First-principles data

* LiLu2Pt [Fm-3m, No. 225]: SCAN cell volume V (16 atoms) 311.8 Å³
* RuCuGe24Si32P6 [P1]: r²SCAN cell volume V 1324 Å³, number of atoms in the cell 64
* NbAg2 [Immm, No. 71]: MS-PBEl cell volume V 102.2 Å³, number of formula units Z 2, volume per atom 17.03 Å³
* Na3Li3Hg2 [Pn-3m, No. 224]: r²SCAN cell volume V (16 atoms) 353.3 Å³
* Hf3ZrSe8 [C2/m]: rev-vdW-DF2 cell volume V 604.3 Å³, number of formula units Z 2, volume per atom 25.18 Å³
* SnPb3S3Se [Pmmm, No. 47]: r²SCAN cell volume V (Z = 1) 214.8 Å³
* HfGeSe [P4/nmm, No. 129]: r2SCAN+rVV10 cell volume V 111.8 Å³, number of formula units Z 2, volume per atom 18.63 Å³
* L10 VPt: LDA cell volume V (Z = 1) 26.94 Å³
* CaGa2O4 [Fd-3m, No. 227]: r²SCAN cell volume V 655.8 Å³, number of atoms in the cell 56, volume per atom 11.71 Å³
* Mg8Hf3ZrPb4 [I4/mmm, No. 139]: HSE06 cell volume V 696.7 Å³, number of formula units Z 2
* Na2In2Se3Te [C2, No. 5]: GGA-PBEsol cell volume V 505.0 Å³, number of atoms in the cell 16
* PmPtBi [F-43m]: r²SCAN cell volume V 314.6 Å³, number of formula units Z 4
* Ba2PbSnSe6 [P4/mmm]: GGA-PBEsol cell volume V 306.3 Å³, number of formula units Z 1
* Zn3GaAlSe6 [R3m]: LDA cell volume V (hexagonal axes) 721.9 Å³, number of formula units Z 3, volume per atom 21.87 Å³
* CuHg3 [P63/mmc]: GGA-PBEsol cell volume V (8 atoms) 153.8 Å³, volume per atom 19.22 Å³
* CSe2 [P42/mnm, No. 136]: r2SCAN+D4 cell volume V 186.5 Å³, number of atoms in the cell 6